Compound, Symmetry, System, Method, Remark, Result
Na4SiSe4, Pnma, -, r2SCAN+rVV10, -, energy separation between the two highest valence bands 0.00 eV
TaMoN, P4/nmm, (001) surface plane, r²SCAN, -, electron work function 2.68 eV
half-Heusler ScAuSn, -, point defect Sc_i, HSE06, further charges may be stable, transition level ε(3+/2+) measured from the VBM 0.14 eV; transition level ε(3+/2+) measured down from the CBM 0.17 eV; transition level ε(2+/+) measured from the VBM 0.23 eV; transition level ε(2+/+) measured down from the CBM 0.07 eV; transition level ε(+/0) measured from the VBM 0.29 eV; transition level ε(+/0) measured down from the CBM 0.02 eV
C14H12ClNO2, P-1, -, r2SCAN+rVV10, -, N 2p orbital occupancy per atom 3.6; occupied N 2p band centre relative to the VBM -5.90 eV; Cl 3p orbital occupancy per atom 5.1; occupied Cl 3p band centre relative to the VBM -3.75 eV
LiAlVF6, P-31c, -, r2SCAN+U, -, m_e* (DOS) 0.62 m0; effective density of states in the conduction band at 300 K 1.2e+19 cm^-3; energy separation to the next conduction band of the same spin 0.38 eV; DOS effective mass m*_DOS (holes) 49 m0; valence band effective density of states N_v at 300 K 8.6e+21 cm^-3; splitting between the top valence band and the next same-spin band 0.00 eV
TiN(110) contact to 1L-GaTe, -, -, r2SCAN+rVV10, -, energy per unit area to separate the interface into unrelaxed slabs 1.039 J/m^2; equilibrium interlayer distance d_eq 2.684 Å; work function Φ of the contact 3.058 eV; vacuum level change (sheet-covered minus bare surface) 0.927 eV
FeSn(BO3)2, P-1, -, r2SCAN+U, without LO-TO splitting, ω_max(Γ) 1246 cm^-1
La5Pt2Bi, I4/mcm, -, r²SCAN, -, La 5d orbital occupancy per atom 2.1; centroid of the occupied La 5d PDOS (E_F = 0) -1.98 eV; La 4f orbital occupancy per atom 0.2; centroid of the occupied La 4f PDOS (E_F = 0) -1.89 eV; Pt 5d orbital occupancy per atom 8.8; centroid of the occupied Pt 5d PDOS (E_F = 0) -3.58 eV
BaAl2S4, P4/nbm, at 300 K, r2SCAN+rVV10, -, κ_lat 5.7 W/(m·K); lattice thermal conductivity without isotope scattering 5.8 W/(m·K); κ_L at 100 nm grain size 4.2 W/(m·K); thermal diffusivity α (lattice only) 4.0 mm²/s; volumetric heat capacity at constant volume 1.42 MJ/(m³ K); C_v-weighted anharmonic phonon linewidth as % of frequency 1.4
sulvanite-type Cu3TaTe4, -, -, r2SCAN + spin-orbit coupling, "The undoped crystal's own electrons and holes change the coefficient by 10 μV/K or more up to 10¹⁸ per cm³ at 900 K, and the second set's often at heavier doping and lower temperature too. Those values hang on the gap, and on giving electrons and holes the same relaxation time. r2SCAN usually makes a gap too narrow. HSE06 gives these bands a gap of 1.58 eV", intrinsic carrier concentration n_i at T = 600 K 1.6e+15 cm^-3; intrinsic carrier concentration n_i at T = 900 K 1.5e+17 cm^-3
B2 CoAl, -, +1.5% shear strain between [001] and [110], PBEsol, -, lowest ω_opt(Γ) (< 0 if imaginary) 331.0 cm^-1
Zr3In, Pm-3m, (111) surface plane, r2SCAN+rVV10, -, electron work function 4.20 eV
Mg2CdZnO4, P-4m2, at 4 GPa, r²SCAN, -, average volume per atom 12.5 Å³ per atom
Ca2YGa4, Immm, -, r²SCAN, -, Ca 3d partial density of states at the Fermi level per eV per Ca atom 0.33; Y 4d partial density of states at the Fermi level per eV per Y atom 0.67; Ga 4s partial density of states at the Fermi level per eV per Ga atom 0.011; Ga 4p partial density of states at the Fermi level per eV per Ga atom 0.34
SrAl2Si2, P-3m1, mobile holes (h⁺), HSE06 + spin-orbit coupling, -, absolute Seebeck coefficient S(T = 600 K) at doping level N = 1e+18 cm⁻³ -61 uV/K; absolute Seebeck coefficient S(T = 600 K) at doping level N = 1e+19 cm⁻³ -54 uV/K; absolute Seebeck coefficient S(T = 600 K) at doping level N = 1e+20 cm⁻³ 18 uV/K; absolute Seebeck coefficient S(T = 600 K) at doping level N = 1e+21 cm⁻³ 57 uV/K
La2RuPt3Ge4, P-4m2, -, r²SCAN, -, ratio of absorption cross-section to particle volume for a small sphere suspended in water at wavelengths of 400 to 700 nm 17 μm²/μm³; ratio of absorption cross-section to particle volume for a small sphere suspended in water at wavelengths of 700 to 1350 nm 5.7 μm²/μm³
V6MnAl, Pm-3, -, r2SCAN + spin-orbit coupling, -, V orbital moment for magnetization along the a axis -0.007 μB
NiCoCr4S8, F-43m, -, r2SCAN+U and HSE06, -, wavenumber of the highest-lying longitudinal polar phonon 398 cm^-1
K2ZrSi3O9·H2O, P2_12_12_1, "(001) surface plane, top layer H, then H, O, a half layer of O, Si, a half layer of O, KO and KO, from the bulk band edges", r²SCAN, -, conduction band minimum below the vacuum level 2.58 eV
Au2Sn2Sb, Cmc2_1, "point defect Cd_Sn (next to 3 Au and 1 Sb), 1 in 12", HSE06, -, average DOS within approximately ±0.4 eV of the Fermi level 0.323 states/eV per atom
C12H12BrPS, P-1, -, HSE06, -, calculated band-gap energy 3.42 eV
BaLaCuTe3, Pnma, "(101) surface plane, top layer Cu, then Te and Te, from the bulk band edges", HSE06, -, conduction band minimum below the vacuum level 4.22 eV
BaPdF5, P-1, -, r2SCAN + spin-orbit coupling, -, r2SCAN-calculated gap including spin-orbit effects 1.18 eV
Mg2CdO3, P-3m1, point defect Li_Mg, r2SCAN with HSE06 band edges, further charges may be stable, number of unpaired electrons (q = 0) 1; number of unpaired electrons (q = -1) 0.00
Na2LiPaSe4, P2/m, -, HSE06, -, calculated smallest valence-to-conduction band separation at the same k-point 2.25 eV; calculated fundamental gap including spin–orbit effects 2.07 eV; calculated minimum vertical band gap in the presence of SOC 2.09 eV
beta-Si3N4, P63/m, C on Si's site next to interstitial O, HSE06, C_Si–O_i(0) can rearrange into a lower defect; C_Si–O_i can rearrange into a lower defect, μ_spin(q = 0) 0 μB
Fe2CrCSn, P4/mmm, -1% biaxial strain in the (001) plane, MACE-MPA-0 (machine-learned potential), -, average volume per atom 11.8 Å³ per atom
Ru2Ge3, Pbcn, "point defect Al_Ge, site 8d at 0.17 0.07 0.59, in the growth that favours it most", r2SCAN with HSE06 band edges, -, midgap formation energy -0.08 eV
Ba2In3Sn4, Cmce, -, r²SCAN, -, Ba 5p orbital occupancy per atom 6.0; centroid of the occupied Ba 5p PDOS (E_F = 0) -13.92 eV; In 5s orbital occupancy per atom 1.2; centroid of the occupied In 5s PDOS (E_F = 0) -5.50 eV; In 5p orbital occupancy per atom 2.1; centroid of the occupied In 5p PDOS (E_F = 0) -3.41 eV
WCo3Al2, P4/mmm, "+1.5% biaxial strain in the (001) plane, other dimensions held", r2SCAN+rVV10, -, average DOS within approximately ±0.2 eV of the Fermi level 0.433 states/eV per atom; strain energy per atom 9.115 meV/atom; mean in-plane stress (negative in compression) 7.962 GPa
OsGe2, C2/m, -, HSE06 + spin-orbit coupling, -, "S (undoped, τ ∝ 1/DOS, 300 K) 256 uV/K; S (undoped, τ ∝ 1/DOS, 600 K) 96 uV/K; S (undoped, τ ∝ 1/DOS, 900 K) 63 uV/K"
AgNiP, F-43m, -, PBEsol+DMFT, -, maximum long-time d-shell magnetic moment in the paramagnetic phase 0.122 μB; instantaneous d-shell moment (maximum over sites) 1.011 μB; quasiparticle mass enhancement factor m*/m_b 1.419